Br4Cu5F [I4/mmm] by GFN1-xTB (tight binding) → unit-cell volume (Z = 2) 391.7 Å³
N3NbTa2 [P-6] by PBEsol → unit-cell volume (6 atoms) 67.35 Å³
CoFe [Cmmm] by PET-OMat-S (machine-learned potential) → unit-cell volume (4 atoms) 45.57 Å³
InNaTe2 [I4/mcm] by MACE-MPA-0 (machine-learned potential) → unit-cell volume (Z = 4) 518.6 Å³
H4HfV2 [I41/a] by r2SCAN → unit-cell volume 226.3 Å³, number of formula units Z 4, volume per atom 8.084 Å³
Ba3RhSe5 [C2/m] by r2SCAN → unit-cell volume 2762 Å³, number of formula units Z 10
Au2Mg2P4Sr3 [P-3m1] by r2SCAN+SOC → unit-cell volume 254.5 Å³, number of formula units Z 1
AsF6K [P63mc] by PBE → unit-cell volume 435.0 Å³, number of formula units Z 2
As2PSSr6 [P21/c] by r2SCAN+rVV10 → unit-cell volume 654.8 Å³, number of formula units Z 2
DyCoO3 [R-3c] by r2SCAN → unit-cell volume (hexagonal axes, 30 atoms) 301.8 Å³
BaO8Se2Sr [R-3] by r2SCAN → unit-cell volume (hexagonal axes) 568.4 Å³, number of atoms in the cell 36
Fe3Rh12Ru [P4/mmm] by r2SCAN → unit-cell volume 216.5 Å³, number of formula units Z 1, volume per atom 13.53 Å³
Li3Cu2Ag4Al3 [I4/mmm] by r2SCAN → unit-cell volume 348.2 Å³, number of formula units Z 2
AuSb2 [Pa-3] by r2SCAN → unit-cell volume (Z = 4) 305.2 Å³
CsRbTe2 [Pmc21] by SCAN+rVV10 → unit-cell volume 334.6 Å³, number of formula units Z 2
TiVB4 [P6/mmm] by r2SCAN → unit-cell volume (Z = 2) 97.44 Å³